DFT results

Zr3Ga2/β-Ga2O3(001) Schottky junction by r2SCAN with HSE06 band edges (remark: this method failed its lab check) -> electron barrier 0.02 eV, hole barrier 4.17 eV
rhombohedral IO8Rb3Sr3 (R-3m) by r2SCAN meta-GGA -> electron effective mass 0.53 m_e
orthorhombic CaPt2Y (Amm2) by r2SCAN meta-GGA -> electrons per atom (filled shells, Y 4d) 1.9, band centre from the Fermi level (filled shells, Y 4d) -2.88 eV, electrons per atom (filled shells, Pt 5d) 9.3, band centre from the Fermi level (filled shells, Pt 5d) -3.16 eV
rhombohedral Ga4P4SZn (R3m), using the CdGa4P4S cell parameters by DFT-LDA -> theoretical smallest direct gap 1.111 eV
ThH2Se (Pmmn) by r2SCAN meta-GGA -> electron density of states mass 1.1 m_e, effective density of conduction states at 300 K 2.9e+19 per cm³, distance to the next conduction band 0.39 eV, hole mass 0.59 m_e, hole density of states mass 1.1 m_e, effective density of valence states at 300 K 2.9e+19 per cm³
bilayer with PtSeS on top of MoSTe by r2SCAN+rVV10 with HSE06 band edges (remark: unreliable, as it has next to no gap; this method failed a lab check: barrier for holes) -> hole barrier from the lower sheet into the upper 1.62 eV
In7AlSb8 (P1), Pb substituting for In (site 7 of 7), 1 in 14 by SevenNet-0+D3(BJ) (machine-learned potential) -> substitution energy 0.5 eV
monoclinic Mg2MnNb2O8 (C2/c) by r2SCAN+U -> bulk over shear modulus 2.24, longitudinal sound speed 6.98 km/s, transverse sound speed 3.69 km/s, mean sound speed 4.12 km/s, Debye temperature 546 K, minimum lattice thermal conductivity 1.6 W/(m K)
triclinic (NH4)2Ni(H2P2O7)2·2H2O (P-1) by r2SCAN+U+rVV10 -> energy above hull 0.0 meV/atom, density 2.28 g/cm³
cubic Rh2Sc (Fd-3m) by r2SCAN meta-GGA -> reflectance (450 nm) 72 %, reflectance (550 nm) 73 %, reflectance (633 nm) 72 %, reflectance (650 nm) 72 %
trigonal Ba3O9Ta2Zn (P-3m1) by HSE06 hybrid DFT -> theoretical band gap 5.0 eV
eta-N2Ti3 by DFT (PBEsol) -> elastic constant C33 462.9 GPa, elastic constant C44 7.98 GPa, Poisson's ratio (Hill average) 0.389
triclinic F8OS (P1) by HSE06 hybrid DFT -> theoretical band gap 6.3 eV
rhombohedral S2Zr (R-3m) by HSE06+D3(BJ) -> theoretical smallest direct gap 2.295 eV
Mg6TiO8 (Fm-3m) by TM -> formation energy -2.9 eV/atom
rhombohedral Bi2S2Te (R3m), vacancy on the Te sublattice (V_Te), in the growth environment that most promotes this defect by r2SCAN+rVV10 with HSE06 band edges (remark: further charges may be stable) -> formation energy with Fermi level at valence band top (charge +2) -0.49 eV, formation energy with Fermi level at valence band top (charge +1) 0.43 eV, formation energy with Fermi level at valence band top (charge 0) 1.02 eV
cubic Pt2ZnZr (Fm-3m) by r2SCAN meta-GGA -> interband ε2 (0.5 eV) 103, interband ε2 (0.75 eV) 76, interband ε2 (1 eV) 26, interband ε2 (1.25 eV) 9.8, interband ε2 (1.5 eV) 5.8, interband ε2 (2 eV) 5.3
monoclinic RbSe8Y5 (C2/m) by r2SCAN+rVV10 -> electron effective mass 0.63 m_e
Mn5Si3-type Si3Y5 by r2SCAN meta-GGA -> resistivity at 300 K (a) 130 μΩ cm, resistivity at 300 K (c) 140 μΩ cm [expt.: resistivity = 102 μΩ cm (293 K)]
triclinic Np3O10U2 (P-1) by r2SCAN+U -> mean Bader charge (U) 2.64 e, mean Bader charge (Np) 2.56 e, mean Bader charge (O) -1.30 e
ilmenite-type O3SbTl (R-3), holes in the valence band by HSE06 + spin-orbit coupling -> highest power factor over relaxation time (300 K) 3.9 ×10¹⁰ W/(m K² s), highest power factor over relaxation time (600 K) 15 ×10¹⁰ W/(m K² s), highest power factor over relaxation time (900 K) 28 ×10¹⁰ W/(m K² s)
ScPt(110)/ZnSnAs2(110) interface by r2SCAN+rVV10 -> shortest distance across 2.53 Å, interface dipole -0.71 eV
trigonal Hf2NbS10Zr2 (P3m1), P-on-S substitution (P_S) (site 4 of 10), on 1 of 30 sublattice sites by HSE06+D3(BJ) (remark: doubtful: it includes the strain energy of another functional's geometry) -> substitution energy 3.2 eV
Na2CeAs2 (P-3m1) by r2SCAN+rVV10 -> hole mass (in the ab plane) 1.5 m_e, hole mass (along c) 2.0 m_e